Simulation summary

r2SCAN shifted to the HSE06 gap gives Mg2AsH (P2_1/m) a calculated blueshift of the absorption onset from the bandgap of 0.23 eV, an absorption threshold for vertical transitions at α = 10 μm⁻¹ of 3.55 eV, a direct absorption coefficient at 589 nm of 0.00 per μm and an ideal solar cell efficiency for a 0.5 μm thick absorber with direct absorption only of 7.0 %.

DFT-HSE06 gives Al on Zn's site next to In on Zn's site in zinc-blende ZnSe (F-43m) a metastable double donor level (2+/+) above E_v of 2.23 eV, a metastable double donor level (2+/+) below E_c of 0.19 eV, a metastable donor level (+/0) above E_v of 2.15 eV and a metastable donor ionization energy (+/0) of 0.27 eV.